Computed values

With r2SCAN+rVV10, we obtain for LiPdSn (P4/nmm) a magnetic moment of 0.00 μB/formula unit.

With r2SCAN meta-GGA, we obtain for LaZn4 (Cmcm) a magnetic moment of 0.00 μB/formula unit.

With r2SCAN meta-GGA, we obtain for Zr15WO32 (P1) (remark: the magnetic order is undecided) a magnetic moment of 2.00 μB/formula unit.

With r2SCAN+rVV10, we obtain for CoNb2Se4S2 (C2/m) a magnetic moment of 0.00 μB/formula unit.

Calculations on KSnTe4V (Pm) with r2SCAN+rVV10 yield a magnetic moment of 0.00 μB/formula unit.

With r2SCAN+D3(BJ), we obtain for VSeTe (P-3m1) (remark: another spin order may be lower) a magnetic moment of 1.03 μB/formula unit.

Calculations on Be4IrPt (F222) with r2SCAN meta-GGA yield a magnetic moment of 0.00 μB/formula unit.

Calculations on NiCrF6 (R-3) with r2SCAN meta-GGA yield a magnetic moment of 0.00 μB/formula unit.

Calculations on CoIr4 (R-3m) with DFT (PBEsol) yield a magnetic moment of 1.61 μB/formula unit.

With DFT (PBEsol), we obtain for AsFV (Cmmm) (remark: not the ground state) a magnetic moment of 1.17 μB/formula unit.

Calculations on CGeTa2 (P63/mmc) with r2SCAN meta-GGA yield a magnetic moment of 0.00 μB/formula unit.

Calculations on CeRh3B (Pm-3m) with r2SCAN meta-GGA yield a magnetic moment of 0.17 μB/formula unit.

Calculations on Cl2Cu2O (Fddd) with r2SCAN meta-GGA yield a magnetic moment of 0.00 μB/formula unit.

Calculations on AgLuNa2O3 (P4/mmm) with r2SCAN meta-GGA yield a magnetic moment of 0.00 μB/formula unit.

Calculations on GaHgSr2 (Fm-3m) with r2SCAN meta-GGA yield a magnetic moment of 0.00 μB/formula unit.

Calculations on Na4NpO5 (I4/m) with r2SCAN meta-GGA yield a magnetic moment of 0.00 μB/formula unit.